First-principles data

When HfTi4Se8 (R-3m) is calculated with r²SCAN, the net spin moment μS from a spin-orbit calculation is 1.11 μB per formula unit. When orthorhombic Pa2Se4Br (No. 46) is calculated with r2SCAN+rVV10, the net spin moment μS from a spin-orbit calculation is 0.86 μB per formula unit.